{"formula": "Ti2PdIn", "sg": "P4/mmm", "xc": "DFT-r2SCAN", "N(E_F) [per eV per atom]": 0.66}
{"formula": "CaTaIr2", "sg": "P4/mmm", "xc": "DFT-r2SCAN", "N(E_F) [per eV per atom]": 0.51}
{"formula": "La4O3N", "sg": "Pm-3m", "xc": "DFT-r2SCAN", "N(E_F) [per eV per atom]": 0.37}
{"formula": "Rb8In11", "sg": "R-3c", "xc": "DFT-r2SCAN", "N(E_F) [per eV per atom]": 0.24}
{"formula": "BaPt2Sb2", "sg": "P21/m", "xc": "DFT-r2SCAN", "N(E_F) [per eV per atom]": 0.54}
{"formula": "AgZn2MnS4", "sg": "I-42m", "xc": "DFT-r2SCAN", "N(E_F) [per eV per atom]": 0.36}
{"formula": "MnNi5As", "sg": "P4/mmm", "xc": "DFT-r2SCAN", "N(E_F) [per eV per atom]": 0.67}
{"formula": "TiNbVW", "sg": "F-43m", "xc": "DFT-r2SCAN", "N(E_F) [per eV per atom]": 0.87}
{"formula": "Ba3Al2Sb4", "sg": "C2/m", "xc": "r²SCAN+rVV10", "N(E_F) [per eV per atom]": 0.040}
{"formula": "Nb3Ru4Ga", "sg": "R-3m", "xc": "DFT-r2SCAN", "N(E_F) [per eV per atom]": 0.72}
{"formula": "Sc4IrPt2", "sg": "R-3m", "xc": "DFT-r2SCAN", "N(E_F) [per eV per atom]": 0.37}
{"formula": "FeIr4CuGa2", "sg": "P4/mmm", "xc": "DFT-r2SCAN", "N(E_F) [per eV per atom]": 0.39}
{"formula": "SrLa3Cr4O12", "sg": "Cm", "xc": "r²SCAN+U", "N(E_F) [per eV per atom]": 0.22}
{"formula": "Heusler Ni2NbGa", "sg": "Fm-3m", "xc": "DFT-r2SCAN", "N(E_F) [per eV per atom]": 0.52}
{"formula": "RhSnRuO6", "sg": "P42nm", "xc": "DFT-r2SCAN", "N(E_F) [per eV per atom]": 0.25}
{"formula": "BaCu2Zn2As3", "sg": "Cmcm", "xc": "DFT-r2SCAN", "N(E_F) [per eV per atom]": 0.31}
{"formula": "Ta5Ru6Sn", "sg": "P2/m", "xc": "DFT-r2SCAN", "N(E_F) [per eV per atom]": 0.54}
{"formula": "Hf2Sb3Te", "sg": "Cm", "xc": "r²SCAN+rVV10", "N(E_F) [per eV per atom]": 0.38}
{"formula": "Y8Sn3Te4Se", "sg": "R-3m", "xc": "r²SCAN+rVV10", "N(E_F) [per eV per atom]": 0.25}
{"formula": "YAg6Al4", "sg": "P-6m2", "xc": "DFT-r2SCAN", "N(E_F) [per eV per atom]": 0.34}
{"formula": "Ta5W4Mo", "sg": "P4/mmm", "xc": "DFT-r2SCAN", "N(E_F) [per eV per atom]": 0.74}
{"formula": "Sc3NiPt2", "sg": "P-3m1", "xc": "DFT-r2SCAN", "N(E_F) [per eV per atom]": 0.58}
{"formula": "CaIr5Zn7", "sg": "Imm2", "xc": "DFT-r2SCAN", "N(E_F) [per eV per atom]": 0.56}
{"formula": "BaNi2Ga", "sg": "P63/mmc", "xc": "DFT-r2SCAN", "N(E_F) [per eV per atom]": 0.53}
{"formula": "Ca3Pd2In3", "sg": "P-62m", "xc": "DFT-r2SCAN", "N(E_F) [per eV per atom]": 0.48}
{"formula": "Mn4Sb3", "sg": "C2/m", "xc": "DFT-r2SCAN", "N(E_F) [per eV per atom]": 0.40}
{"formula": "Hf3Co8Au", "sg": "P3m1", "xc": "DFT-r2SCAN", "N(E_F) [per eV per atom]": 1.01}
{"formula": "BaAuGa11", "sg": "C2/m", "xc": "DFT-r2SCAN", "N(E_F) [per eV per atom]": 0.34}
{"formula": "Sc5TaCo6", "sg": "Immm", "xc": "DFT-r2SCAN", "N(E_F) [per eV per atom]": 0.32}
{"formula": "Ca2Co2Ge2C", "sg": "C2/m", "xc": "DFT-r2SCAN", "N(E_F) [per eV per atom]": 0.43}
{"formula": "V4NiPt5", "sg": "P4/mmm", "xc": "DFT-r2SCAN", "N(E_F) [per eV per atom]": 0.76}
{"formula": "Sc4InN3", "sg": "P63/mmc", "xc": "DFT-r2SCAN", "N(E_F) [per eV per atom]": 0.24}